orthorhombic Co10RhPd5 (C222) by DFT-PBEsol → conventional cell volume (Z = 2) 386.2 Å³
rhombohedral Y2AsTe (R-3m) by PET-MAD-S 1.6 (machine-learned potential) → unit cell volume (hexagonal axes) 325.4 Å³, number of atoms in the cell 12
Zn2BVAs4 (I-4) by PET-MAD-S 1.6 (machine-learned potential) → unit cell volume 315.2 Å³, number of atoms in the cell 16
L12 Zn3Ti by DFT-PBEsol → conventional cell volume (Z = 1) 57.35 Å³
tetragonal ordered BaGa0.5Al3.5 (P-4m2) by DFT-HSE06 → unit cell volume 233.5 Å³, number of atoms in the cell 10
monoclinic Mn5C2 (C2/c) by DFT-PBEsol → cell volume 243.3 Å³, number of formula units Z 4
rhombohedral InRbS2 (R-3m) by SevenNet-l3i5 (machine-learned potential) → cell volume (hexagonal axes, 12 atoms) 311.9 Å³
tetragonal MgGeAs2 (I-42d) by MACE-MPA-0 (machine-learned potential) → volume of the unit cell (16 atoms) 410.2 Å³
monoclinic CuGe2As3 (Cc) by DFT-PBEsol → volume of the conventional unit cell 527.1 Å³, number of atoms in the cell 24
PtNiSi2 (Pmc21) by MACE-MPA-0 (machine-learned potential) → conventional cell volume 109.7 Å³, number of formula units Z 2
monoclinic Mo5NbZr2 (C2/m) by r²SCAN+SOC → volume of the conventional unit cell 274.5 Å³, number of atoms in the cell 16
Pb3S2Se (P-3m1) by DFT (LDA) → volume of the conventional unit cell 152.0 Å³, number of formula units Z 1
rhombohedral Nb4W3 (R3m) by PET-OMat-S (machine-learned potential) → unit cell volume (hexagonal axes) 374.9 Å³, number of formula units Z 3, volume per atom 17.85 Å³
Ba2HoWO6 (I4/mmm) by r²SCAN+U → unit cell volume (20 atoms) 297.0 Å³
orthorhombic Pt2Fe5Ru (Cmmm) by DFT-PBE → volume of the conventional unit cell (16 atoms) 209.6 Å³, volume per atom 13.10 Å³
tetragonal Cu2YLaSb4 (P4mm) by DFT-PBEsol → conventional cell volume (Z = 1) 183.7 Å³, volume per atom 22.96 Å³